| Formula | Space group | Functional | E<sub>form</sub> [eV/atom] |
|---|---|---|---|
| Bi<sub>2</sub>MnO<sub>6</sub> | P312 | DFT-r2SCAN | -1.38 |